Simulation summary

DFT-PBE predicts that LuCoP (P-6m2) has a unit cell volume of 48.48 Å³, a number of atoms in the cell of 3 and a volume per atom of 16.16 Å³.

PET-OMAD-S (machine-learned potential) predicts that AgCuBi intermetallic (I4mm) has a unit cell volume of 114.9 Å³ and a number of formula units Z of 2.

DFT-HSE06 gives In2O3 (indium oxide) (R-3) a unit cell volume (hexagonal axes) of 784.8 Å³ and a number of formula units Z of 12.

DFT (LDA) predicts that BaCO3 (Imm2) has a unit cell volume of 151.0 Å³ and a number of formula units Z of 2.

DFT-HSE06 predicts that K2FeGe3Se8 (P2_1) has a unit cell volume of 1738 Å³, a number of formula units Z of 4 and a volume per atom of 31.03 Å³.

DFT-r2SCAN gives Ba2HfZrN4 (barium hafnium zirconium nitride) (I-4) a unit cell volume of 308.6 Å³, a number of formula units Z of 2 and a volume per atom of 19.29 Å³.

DFT-r2SCAN gives Ti4TaAl5 intermetallic (P2/m) a unit cell volume of 161.4 Å³ and a number of formula units Z of 1.

DFT-PBE predicts that TaSiC2 (P-4m2) has a unit cell volume of 50.09 Å³ and a number of formula units Z of 1.

DFT-PBEsol gives Sr2Mn4SnSi3 (Amm2) a unit cell volume of 361.7 Å³ and a number of formula units Z of 2.

r2SCAN+rVV10 predicts that ScFeSi (Pnma) has a unit cell volume (Z = 4) of 184.1 Å³.

r2SCAN+U gives Ca2Co3O8 (calcium cobalt oxide) (P2/c) a unit cell volume of 288.9 Å³ and a number of formula units Z of 2.

r2SCAN+D3(BJ) predicts that CO2 (P6_322) has a unit cell volume of 103.8 Å³ and a number of formula units Z of 4.

DFT-PBEsol predicts that Zr2NbB6 (P6/mmm) has a unit cell volume of 87.49 Å³ and a number of atoms in the cell of 9.

DFT-PBEsol gives D022 NbAl3 a unit cell volume of 125.3 Å³ and a number of atoms in the cell of 8.

r2SCAN+rVV10 gives KAuSe3 (potassium gold selenide) (C2/c) a unit cell volume of 564.6 Å³ and a number of formula units Z of 4.

DFT (LDA) predicts that CrAl3 intermetallic (I4/mmm) (remark: not the ground state) has a unit cell volume of 220.6 Å³ and a number of formula units Z of 4.

r2SCAN+rVV10 gives RbScS2 (rubidium scandium sulfide) (R-3m) a unit cell volume (hexagonal axes) of 287.8 Å³, a number of formula units Z of 3 and a volume per atom of 23.98 Å³.

r2SCAN+D3(BJ) predicts that gamma-InSe has a unit cell volume (hexagonal axes) of 354.8 Å³ and a number of atoms in the cell of 12.

DFT-r2SCAN predicts that HgTlInPbBr4 (Cm) has a unit cell volume (Z = 2) of 544.5 Å³.

DFT-PBE predicts that KPbAs (potassium lead arsenide) (P6_3mc) has a unit cell volume (6 atoms) of 208.0 Å³.

rVV10 predicts that Ca(OH)2 (P-3m1) has a unit cell volume (Z = 1) of 53.80 Å³.

r2SCAN+D3(BJ) predicts that Hf3PtS2Se6 (P2/m) has a unit cell volume of 283.1 Å³ and a number of formula units Z of 1.

DFT-PBEsol gives K2TlVSe4 (potassium thallium vanadium selenide) (I-42m) a unit cell volume (16 atoms) of 468.1 Å³.

PET-MAD-S 1.6 (machine-learned potential) predicts that Zr3Sn intermetallic (Pm-3m) has a unit cell volume (4 atoms) of 88.05 Å³.